{"compound": "tetragonal CaPtZnAl2", "space_group": "I4mm, No. 107", "method": "WC", "DOS near EF (about ±0.2 eV) [states/eV per atom]": 0.492}
{"compound": "Mo2CSi", "space_group": "P-6m2", "system": "(11-20) surface, 5.9 Å film", "method": "HSE06", "DOS near EF (about ±0.2 eV) [states/eV per atom]": 0.351}
{"compound": "orthorhombic Cr5Co", "space_group": "Cmmm, No. 65", "method": "rMS-RPBEl", "remark": "doubtful", "DOS near EF (about ±0.2 eV) [states/eV per atom]": 0.574, "spin polarization P close to the Fermi level [%]": 60.24, "largest local spin magnetic moment μ_spin [Bohr magnetons]": 1.679}
{"compound": "monoclinic Co3Ni3Cu", "space_group": "Cm, No. 8", "method": "PBEsol", "DOS near EF (about ±0.2 eV) [states/eV per atom]": 1.060, "spin polarization P close to the Fermi level [%]": -69.69, "largest local spin magnetic moment μ_spin [Bohr magnetons]": 1.686}
{"compound": "Ta2GaC MAX phase", "space_group": "P63/mmc", "system": "-2% biaxial strain in the (0001) plane", "method": "GAM", "DOS near EF (about ±0.2 eV) [states/eV per atom]": 0.321, "energy difference ΔE with respect to the unstrained lattice [meV atom⁻¹]": 15.15, "average in-plane stress (tensile positive) [GPa]": -8.569}
{"compound": "tetragonal TaGa2Al3", "space_group": "P-4m2, No. 115", "system": "at the lattice parameters of HfGa2Al3", "method": "HSE06", "DOS near EF (about ±0.2 eV) [states/eV per atom]": 0.394}
{"compound": "tetragonal KCu4Bi3", "space_group": "P4/mmm, No. 123", "method": "WC", "DOS near EF (about ±0.2 eV) [states/eV per atom]": 0.252}
{"compound": "TaIr2", "space_group": "Cmcm", "method": "BLYP", "DOS near EF (about ±0.2 eV) [states/eV per atom]": 0.631}
{"compound": "hexagonal ordered HfAs0.5P0.5(11-20) surface", "space_group": "P63/mmc, No. 194", "system": "9.2 Å thick film", "method": "LDA", "DOS near EF (about ±0.2 eV) [states/eV per atom]": 0.472}
{"compound": "trigonal NbTiMoS6", "space_group": "P3m1, No. 156", "system": "(0001) in-plane biaxial strain of +1%", "method": "vdW-DF-C09", "remark": "doubtful: the average over energy may be far from the value at the Fermi level itself, and can even change the other way", "DOS near EF (about ±0.2 eV) [states/eV per atom]": 0.486}
{"compound": "monoclinic TiMnSe4", "space_group": "P2/m, No. 10", "method": "rev-vdW-DF2", "DOS near EF (about ±0.2 eV) [states/eV per atom]": 0.402, "spin polarization P close to the Fermi level [%]": -30.35, "largest local spin magnetic moment μ_spin [Bohr magnetons]": 2.669}
{"compound": "rhombohedral Fe6Ga", "space_group": "R-3m, No. 166", "method": "LDA", "DOS near EF (about ±0.2 eV) [states/eV per atom]": 0.734, "spin polarization P close to the Fermi level [%]": -45.09, "largest local spin magnetic moment μ_spin [Bohr magnetons]": 2.475}
{"compound": "3R-NbS2", "space_group": "R3m, No. 160", "system": "(0001) in-plane biaxial strain of +1%", "method": "LDA (VWN)", "DOS near EF (about ±0.2 eV) [states/eV per atom]": 0.983, "average Fermi velocity [10⁵ m/s]": 2.208}
{"compound": "orthorhombic Ag5Al4", "space_group": "Immm, No. 71", "method": "vdW-DF-cx", "DOS near EF (about ±0.2 eV) [states/eV per atom]": 0.357}
{"compound": "tetragonal Y4Ga2O", "space_group": "I4/mmm, No. 139", "method": "OFR2", "remark": "doubtful: the average over energy may be far from the value at the Fermi level itself, and can even change the other way", "DOS near EF (about ±0.2 eV) [states/eV per atom]": 0.440}
{"compound": "Ag2Ga2S3Te", "space_group": "P3m1", "system": "at 1 GPa", "method": "MGGAC", "DOS near EF (about ±0.2 eV) [states/eV per atom]": 0.288}